Calculated properties

At the PBEsol+D3 level, SnMgCa (space group F-43m) shows a formation energy of -0.5 eV/atom.
At the r²SCAN+rVV10 level, ScBiS2 (space group P2/c) shows an elastic constant (C46) of -4.9 GPa.
According to r²SCAN+rVV10, amorphous Al0.54K0.25Si0.16Sr0.05O1.31 (remark: a learned potential made the glass) has an electronic dielectric constant of 2.38 and a static dielectric constant of 7.22.
According to TM, Sr4PSe2 (space group Cmcm) has a density of states within about 0.4 eV of the Fermi level of 0.455 states/eV per atom.
According to r²SCAN+rVV10 with HSE06 band edges, a F dopant on a S site (F_{S}) in Ge3SeS2 (space group P21/m) (crystallographic site 2e at (0.95, 0.25, 0.61), synthesis conditions most favoring the defect) has a formation energy with Fermi level in mid gap of 1.15 eV.
According to r²SCAN+rVV10, Bi2Mg2Sr (space group P-3m1) has a magnetic moment of 0.0 μB/atom.
According to r²SCAN+rVV10, Fd-3m MgCu2(110) on P21/c SrBiO3(010) has a shortest distance across of 1.91 Å and an interface dipole of 0.124 eV.
According to r²SCAN+U, Cs2NiO3 (space group Cmcm) has a volume of 19 Å³/atom.
According to r²SCAN+rVV10, Ba2Se3S (space group P1) has a hole mass (at 6° from the normal to the ac plane) of 0.70 m_e, a hole mass (at 18° from a) of 2.0 m_e and a hole mass (along c) of 8.3 m_e.
According to r²SCAN+U, the (10-1) surface of WCoPb2O6 (space group C2/m) (terminated by 2 O, with O beneath, from the bulk band edges) has a surface electron affinity of 3.6 eV.
According to r2SCAN meta-GGA, Y2ZrCu (space group P4/mmm) has a states at the Fermi level per eV per atom of its element (Y 4d) of 0.78, a states at the Fermi level per eV per atom of its element (Zr 4d) of 1.26 and a states at the Fermi level per eV per atom of its element (Cu 3d) of 0.078.
According to r2SCAN meta-GGA, Mg5Ag2 (space group Ibam) has a calculated band gap of 0.0 eV.
According to r²SCAN+rVV10, C10H28Cl4P4Si (space group P-1) has a mean Bader charge (Si) of 2.68 e, a mean Bader charge (C) of -0.78 e, a mean Bader charge (P) of 1.61 e, a mean Bader charge (H) of 0.06 e and a mean Bader charge (Cl) of -0.76 e.
At the r²SCAN+U level, Ra2GdCu2CoO7 (space group Pmmm) shows an energy above hull of 26 meV/atom and a density of 8.20 g/cm³.
According to r2SCAN meta-GGA, FeNb4Si (space group P4/mcc) has an elastic constant (C11) of 305 GPa, an elastic constant (C12) of 126 GPa, an elastic constant (C13) of 121 GPa, an elastic constant (C33) of 338 GPa, an elastic constant (C44) of 96.8 GPa and an elastic constant (C66) of 106 GPa.
According to r²SCAN+U, V4MgO10 (space group Amm2) (absolute temperature 300 K) has a frequency below which heat is carried in 100 nm grains (50%) of 93 cm-1 and a frequency below which heat is carried in 100 nm grains (90%) of 480 cm-1.
According to r²SCAN+rVV10, TaMoTe3I (space group Pmna) has a density of 8.14 g/cm³, an energy above competing phases of 61 meV/atom and a cohesive energy of 4.23 eV/atom.
According to r²SCAN+SOC, NiCo4Nb (space group F-43m) has a spin magnetisation of 1.02 T.
At the r2SCAN meta-GGA level, Au5Pt3 (space group Cmmm) shows a formation energy of 0.1 eV/atom.
At the r²SCAN+rVV10 level, PdAgCs2Cl5 (space group P4/mmm) shows a mean Bader charge (Cs) of 0.87 e, a mean Bader charge (Ag) of 0.67 e, a mean Bader charge (Pd) of 0.60 e and a mean Bader charge (Cl) of -0.60 e.
At the r²SCAN+rVV10 level, BiYO (space group R-3m) shows a formation energy of -2.3 eV/atom.
According to r²SCAN+rVV10, the cubic ZrRu(110)/cubic CsHgF3(110) interface has a shortest distance across of 2.04 Å and an interface dipole of -0.83 eV.
At the r²SCAN+D3(BJ) level, Sn3SSe5 (space group R3) shows a lattice constant a of 6.576 Å, a lattice constant c of 18.58 Å, a density of 5.605 g/cm³, a mean distance to the nearest neighbour of 2.654 Å, a shortest distance from Se to its first shell of neighbours of 2.693 Å and a longest distance from Se to its first shell of neighbours of 2.715 Å.
At the HSE06 hybrid DFT level, HgLiKTe2 (space group I-4m2) shows a volume of 31 Å³/atom.